Computed values

* B2 PbTe: r2SCAN+rVV10 Drude plasma energy ħΩ_p 4.43 eV, √⟨v_F²⟩ 6.20 ×10⁵ m/s, figure of merit ρ$_{0λ}$ 17.3 ×10⁻¹⁶ Ω m²
* takedaite (Ca$_{3}$B$_{2}$O$_{6}$), germanium substitutional on boron, in the growth that favours it most: r2SCAN with HSE06 band edges (remark: further charges may be stable) formation energy ΔE$_{f}$ with the Fermi level at the center of the bandgap 2.02 eV
* Al4SiC4 [P63mc], (21-30) surface, ending in Al3C2 over Al2Si2C4, from the bulk band edges: DFT (r2SCAN) VBM depth below vacuum 4.66 eV
* Ni$_{3}$Si [P6$_{3}$/mmc]: the RPA on formation and cohesion (on r2SCAN's orbitals) cohesive energy in the random-phase approximation 4.64 eV atom⁻¹, RPA energy of formation ΔE$_{f}$ -0.33 eV atom⁻¹ [expt.: Ni3Si (Pm-3m): formation enthalpy -149 kJ/mol (298 K)]